DFT results

| formula | space group | theory | average volume per atom [A^3/atom] |
|---|---|---|---|
| V2Pd5Rh | I4/mmm | PBEsol | 14 |